Computed values

With HSE06+D3, we obtain for CH4N2Se [Pmc21] a calculated band gap of 4.03 eV.
Calculations on C18H21O6P [P1] with HSE yield a calculated band gap of 4.99 eV.
With r²SCAN, we obtain for Np2O2BrCl [P4mm] a calculated band gap of 0.97 eV.
Calculations on Zr2Te3 [C2/c] with HSE yield a calculated band gap of 0.00 eV.